r2SCAN meta-GGA run on FePt2 (I41/amd) finished: total magnetic moment per formula unit = 4.02 μB